With r2SCAN, we obtain for Cs2LiVS4 [Fddd, no. 70] a volume of the conventional unit cell (Z = 8) of 1971 Å³ and a volume per atom of 30.79 Å³.
Calculations on Sr2HfZrO6 [P4/mmm, no. 123] with PBEsol yield a cell volume of 139.3 Å³ and a number of atoms in the cell of 10.
With PBEsol, we obtain for FeB-type LaSi [Pnma, no. 62] a cell volume V (Z = 4) of 198.1 Å³.
With PET-MAD-S 1.6 (machine-learned potential), we obtain for Ge2BiSbTe5 [P1] a unit-cell volume (18 atoms) of 592.3 Å³.
Calculations on Ta3S4 [C2/m] with r2SCAN yield a volume of the unit cell (14 atoms) of 244.2 Å³ and a volume per atom of 17.44 Å³.
Calculations on LaYAgZn [F-43m, no. 216] with PET-MAD-S 1.6 (machine-learned potential) yield a volume of the conventional unit cell (16 atoms) of 403.9 Å³.
Calculations on Rb2Ag2PuS4 [C2/m, no. 12] with r2SCAN+rVV10 yield a unit cell volume (Z = 2) of 450.7 Å³ and a volume per atom of 25.04 Å³.
With PBEsol, we obtain for TiMoN2 [P4/mmm, no. 123] a unit cell volume (Z = 1) of 38.38 Å³.
With r2SCAN, we obtain for TiNbIr2 [P4/mmm] a unit cell volume of 61.48 Å³, a number of formula units Z of 1 and a volume per atom of 15.37 Å³.
With r2SCAN, we obtain for Sc3Cu4Sn2Si2 [Immm, no. 71] a cell volume V (Z = 2) of 369.2 Å³.
With PET-OMat-S (machine-learned potential), we obtain for La2Sn [P63/mmc, no. 194] a unit cell volume (Z = 2) of 192.5 Å³ and a volume per atom of 32.09 Å³.
Calculations on In5AlSb5As [P3m1, no. 156] with PBEsol yield a unit cell volume (12 atoms) of 391.1 Å³.
With OFR2, we obtain for L10 FePt a conventional cell volume of 27.08 Å³ and a number of formula units Z of 1.
With r2SCAN, we obtain for NaPaO3 [Pnma] a unit cell volume of 289.4 Å³, a number of formula units Z of 4 and a volume per atom of 14.47 Å³.
With HSE06, we obtain for RbKCu2H4 [F-43m, no. 216] a volume of the unit cell of 466.1 Å³ and a number of formula units Z of 4.
With revPBE, we obtain for wurtzite InN a unit-cell volume of 65.78 Å³ and a number of formula units Z of 2.
Calculations on B11 ZrAg with r2SCAN yield a unit cell volume (Z = 2) of 80.00 Å³.
Calculations on LiAlTe2 [P-3m1, no. 164] with r2SCAN yield a cell volume of 97.04 Å³ and a number of atoms in the cell of 4.
With EAM (force field), we obtain for Co4AgCu3 [I4/mmm, no. 139] a volume of the conventional unit cell (16 atoms) of 196.0 Å³.
With rVV10, we obtain for YBi3Se4F4 [P3m1, no. 156] a unit cell volume (12 atoms) of 271.4 Å³ and a volume per atom of 22.61 Å³.
With r2SCAN+rVV10, we obtain for Ga3ZrCl7 [Cm, no. 8] a unit cell volume (Z = 2) of 591.4 Å³.
With r2SCAN, we obtain for CoNi3Si4 [Pm, no. 6] a volume of the conventional unit cell (Z = 1) of 94.32 Å³.
Calculations on SrNbNiAs2 [I-4m2, no. 119] with SCAN+rVV10 yield a cell volume V of 203.8 Å³ and a number of atoms in the cell of 10.
With r2SCAN, we obtain for Ag2AlGaS2Te2 [P1] a conventional cell volume of 205.5 Å³, a number of formula units Z of 1 and a volume per atom of 25.69 Å³.
With r2SCAN+D3(BJ), we obtain for CdI2-type SiS2 [P-3m1] a volume of the unit cell of 54.32 Å³ and a number of formula units Z of 1.
Calculations on Ag2HgSiSe4 [I-4, no. 82] with r2SCAN+rVV10 yield a unit-cell volume of 407.4 Å³ and a number of atoms in the cell of 16.
Calculations on Na2W2O7 [Cmce, no. 64] with LDA yield a unit-cell volume of 1201 Å³, a number of atoms in the cell of 88 and a volume per atom of 13.65 Å³.
Calculations on VSbO2 [C2/m, no. 12] with r2SCAN+U yield a unit cell volume (8 atoms) of 110.7 Å³.
Calculations on Ca3Ni4Si4N3 [I4/mmm, no. 139] with r2SCAN yield a unit cell volume (Z = 2) of 386.1 Å³.
Calculations on Gd2Ni2Cd [P4/mbm, no. 127] with PBE+U yield a unit cell volume of 206.3 Å³ and a number of atoms in the cell of 10.
Calculations on RbNa2HF2 [I-4m2, no. 119] with r2SCAN yield a conventional cell volume (Z = 2) of 205.1 Å³.
With r2SCAN, we obtain for PbF2 [P4/nmm, no. 129] a cell volume of 93.51 Å³ and a number of atoms in the cell of 6.